First-principles data

Formula  Symmetry  Case  Method  Result
Si53C  F-43m, cubic  -  r2SCAN, harmonic, at constant volume  harmonic phonon specific heat C_ph at 298 K using the r2SCAN functional 1053 J/(mol K)
NbMnGaC (niobium manganese gallium carbide)  P-6m2, hexagonal  -  PBEsol+DMFT  linear specific heat coefficient γ 22.772 mJ/(mol K²)
LuV2 intermetallic  P6/mmm, hexagonal  -  PBEsol+DMFT  linear specific heat coefficient γ 10.356 mJ/(mol K²)
CoAg2Al2  R3m  (11-20) surface, 4.2 Å film  PBEsol+DMFT  linear specific heat coefficient γ 57.20 mJ/(mol K²)